La3RuAg2 (Immm) / r2SCAN / plasma energy ħω_p: 3.42 eV / r.m.s. Fermi speed: 4.30 ×10⁵ m/s / λ × ρ_0: 19.4 ×10⁻¹⁶ Ω m² / smallest intraband plasma frequency: 3.28 eV / plasma frequency along the direction where it is highest: 3.59 eV / ρλ along the most favorable axis: 17.5 ×10⁻¹⁶ Ω m²
hexagonal In1 S1 (P6_3/mmc) / AMSET without the carriers' screening of phonons (r2SCAN's bands fitted to HSE06's, with spin-orbit coupling) / relative contribution of polar optical phonons to hole scattering in the pure crystal at 600 K: 92 % / p-type power factor anisotropy at 600 K (AMSET, best-axis peak over worst-axis value at the same doping): 4.8 / doping-optimised p-type AMSET power factor along the most favourable axis at 600 K: 14.6 μW/(cm K²) / p-type conductivity at p = 10¹⁹ cm⁻³ and 600 K (AMSET): 30 S/cm / hole mobility at p = 10¹⁹ cm⁻³ and 600 K (AMSET): 19 cm²/(V s)
monoclinic C2 Cr1 Fe1 Na6 O14 Si2 (Pm), +2.25% shear strain between [010] and [100] / MGGAC (remark: not the ground state) / maximum spin magnetic moment on a single atom: 4.223 μB
Cr2SeS3 (P3m1) / r2SCAN+rVV10 shifted to the HSE06 gap / static refractive index n(0): 4.29 / optical permittivity ε_opt: 18.4 / refractive index n (λ = 589 nm): 4.28 / Δn(λ → ∞): 1.715 / refractive-index anisotropy at 589 nm: 1.515 / photon energy at which the direct absorption coefficient reaches 1 μm⁻¹: 0.73 eV
trigonal Ca1 I2 (P-3m1), on the r2SCAN+rVV10 structure / G0W0@HSE06 / calculated bandgap energy: 6.1 eV; vs expt.: band gap 6.0 eV
Rb2TeN2 (C2/c), C substituting for N, 1 in 12 / SOGGA / net magnetic moment of the simulation cell (spin only): 1 μB / maximum spin magnetic moment on a single atom: 0.084 μB
amorphous Al0.48Si0.4Sc0.06Ti0.06O1.053N0.451 / HSE06 (remark: a learned potential made the glass) / calculated electronic band gap taking tail states into account: 3.834 eV
tetragonal Au7 Ba2 Sn1 (P-4m2) / r2SCAN / barium 5p occupation number per atom: 6.0 / barycentre of the filled part of the Ba 5p band referenced to the Fermi energy: -13.65 eV / gold 5d occupation number per atom: 9.8 / barycentre of the filled part of the Au 5d band referenced to the Fermi energy: -4.24 eV / tin 5s occupation number per atom: 1.7 / barycentre of the filled part of the Sn 5s band referenced to the Fermi energy: -7.15 eV
monoclinic Na2 Pu1 Te4 Th1 (P2/m) / r2SCAN+rVV10 / saturation magnetization: 0.26 T / P(E_F): 70 %
trigonal Br8 Pu1 Tl6 (P-31m) / r2SCAN+U / formation enthalpy: -1.1 eV atom⁻¹
beta-Li3TaO4, Mn replacing Li (MnLi), site 8f at 0.18 0.38 0.36 / r2SCAN with HSE06 band edges / (0/1-) charge transition level above the VBM: 5.53 eV / (0/1-) charge transition level below the CBM: 0.69 eV / (1-/3-) charge transition level above the VBM: 5.78 eV / (1-/3-) charge transition level below the CBM: 0.43 eV / (3-/4-) charge transition level above the VBM: 5.85 eV / (3-/4-) charge transition level below the CBM: 0.36 eV
MgPd2Au6 (P42/mnm) / r2SCAN / g(E_F): 0.26 per eV per atom
Ba3(BO3)Br3 (P-1) / r2SCAN+rVV10 / mean net atomic charge of Ba from Bader analysis: 1.59 e / mean net atomic charge of B from Bader analysis: 2.38 e / mean net atomic charge of O from Bader analysis: -1.59 e / mean net atomic charge of Br from Bader analysis: -0.80 e
I-42d ZnSnP2(110) on F-43m BeTe(110) / r2SCAN+rVV10 with HSE06 band edges / E_v(film) - E_v(substrate): -0.0843 eV / E_c(film) - E_c(substrate): -0.751 eV
(1 0 0) cristobalite-type BPO4 surface / r2SCAN / surface energy per unit area: 0.8 J m⁻²
(11-21) hexagonal Al2 Ni1 Zr6 surface (P-62m), no spin / r2SCAN / surface energy per unit area: 1.8 J m⁻²
orthorhombic Ir1 Pd5 Sc6 (Cmmm) / r2SCAN / elastic modulus c44: 49.7 GPa / elastic modulus c55: 49.3 GPa / elastic modulus c66: 33.0 GPa
I4/mmm SnF4(001) on Pbam PbZrO3(100), fit 2 / r2SCAN+rVV10 / work of separation (WoS): 0.494 J m⁻² / smallest cross-interface atomic separation: 2.36 Å / interface dipole potential step ΔV: 2.22 eV
BaAl2Se4 (Cccm), at 300 K / r2SCAN+rVV10 / v_median of heat carriers along the axis of largest κ: 1.5 km s⁻¹ / median τ of heat-carrying phonons along the κ_max direction: 9.4 ps
tetragonal Al1 Ga2 Sb3 (I-4m2) / r2SCAN+rVV10 / effective mass of electrons in the (001) plane: 0.10 m_0 / electron effective mass along the c axis: 0.12 m_0
rhombohedral Au3 Ge1 Sr2 (R-3m) / MACE-MPA-0 (machine-learned potential) (remark: without LO-TO splitting) / highest Γ-point phonon frequency: 119 cm⁻¹
hexagonal As1 Mn2 Te1 (P-6m2) / r2SCAN / modulus of rigidity (G): 22.0 GPa / elastic modulus: 59.3 GPa / ν: 0.35 / crystal density: 6.22 g/cm^3 / modulus of hydrostatic compression: 64.5 GPa / universal elastic anisotropy index: 0.00
Zr4FeNiAs2 (Pm) / PBEsol+DMFT / largest persistent d-electron local moment in the paramagnet: 0.365 μB / largest instantaneous d-shell magnetic moment: 1.805 μB / QP mass enhancement: 1.159
SiTe (Cmc21) / r2SCAN+rVV10 / average second-order on-site IFC of Si atoms: 195 N/m / average second-order on-site IFC of Te atoms: 112 N/m